Dy3AgGeS7 [P63], Ag antisite on the Dy site / r2SCAN with HSE06 band edges (remark: further charges may be stable) / number of unpaired electrons outside 4f shells in charge state 0: 0.00 / number of unpaired electrons outside 4f shells in charge state -1: 1 / number of unpaired electrons outside 4f shells in charge state -2: 0.00 / number of unpaired electrons outside 4f shells in charge state -4: 0.00